## tetragonal Ta3Al (space group No. 123)
MACE-MPA-0 (machine-learned potential) results
unit-cell volume: 69.59 Å³
number of atoms in the cell: 4

## rhombohedral TlAsTe2 (space group No. 160)
GGA-PBEsol results
unit cell volume (hexagonal axes, Z = 3): 355.4 Å³

## tetragonal TiMo5Si4 (space group No. 123)
MACE-MPA-0 (machine-learned potential) results
conventional cell volume (10 atoms): 145.2 Å³

## monoclinic HAsTeO5 (space group No. 14)
r2SCAN+rVV10 results
cell volume V: 405.1 Å³
number of atoms in the cell: 32

## monoclinic LiCdBr3 (space group No. 12)
r2SCAN+D3(BJ) results
unit cell volume (Z = 4): 580.0 Å³

## trigonal Mg3Ga3Si2SbO14 (space group No. 150)
r²SCAN results
cell volume V: 254.6 Å³
number of atoms in the cell: 23
volume per atom: 11.07 Å³

## YCu4Si3 (space group P4/mmm)
r²SCAN results
cell volume V: 119.0 Å³
number of atoms in the cell: 8

## CaRu3B2 (space group P6/mmm)
MS-PBEl results
unit cell volume: 78.96 Å³
number of atoms in the cell: 6
volume per atom: 13.16 Å³

## orthorhombic Mg2Ir2B (space group No. 71)
GGA-PBEsol results
volume of the unit cell: 143.5 Å³
number of atoms in the cell: 10

## trigonal InAl2As3 (space group No. 156)
GFN1-xTB (tight binding) results
cell volume: 138.8 Å³
number of atoms in the cell: 6

## hexagonal Ta2InSnS4 (space group No. 187)
PET-MAD-S 1.6 (machine-learned potential) results
unit cell volume: 336.3 Å³
number of formula units Z: 2

## tetragonal HfAg3 (space group No. 129)
r²SCAN results
volume of the conventional unit cell: 148.4 Å³
number of atoms in the cell: 8

## rocksalt BaS
BEEF-vdW results
conventional cell volume (Z = 4): 269.8 Å³

## K2ZnSe2 (space group Ibam)
r2SCAN0+SOC results
unit cell volume (20 atoms): 585.3 Å³

## cubic Ag12Au17 (space group No. 217)
r²SCAN results
unit cell volume (Z = 2): 1031 Å³

## tetragonal Pb2ZrHfO6 (space group No. 99)
GGA-PBE results
unit-cell volume (10 atoms): 148.0 Å³

## tetragonal CsTl2CuF5 (space group No. 127)
r²SCAN results
unit cell volume (Z = 2): 345.2 Å³
volume per atom: 19.18 Å³

## tetragonal MnFe4Al3 (space group No. 123)
GGA-PBEsol results
unit cell volume: 89.50 Å³
number of atoms in the cell: 8

## tetragonal RhB (space group No. 139)
HISS+SOC results
unit cell volume (Z = 4): 91.78 Å³

## rhombohedral CsInI3 (space group No. 148)
CHGNet 0.3.0 (machine-learned potential) results
unit cell volume (hexagonal axes): 1544 Å³
number of formula units Z: 6
volume per atom: 51.47 Å³

## trigonal MgZn3S3Te (space group No. 156)
PET-OMat-S (machine-learned potential) results
cell volume V: 371.3 Å³
number of formula units Z: 2

## rhombohedral LiAl2NbO6 (space group No. 146)
r²SCAN results
cell volume (hexagonal axes, 30 atoms): 282.9 Å³

## RbZn4As3 (space group R-3m)
GGA-PBE results
unit cell volume (hexagonal axes): 560.9 Å³
number of atoms in the cell: 24
volume per atom: 23.37 Å³

## AlInGa6As8 (space group Pm)
MACE-MPA-0 (machine-learned potential) results
unit cell volume (16 atoms): 389.7 Å³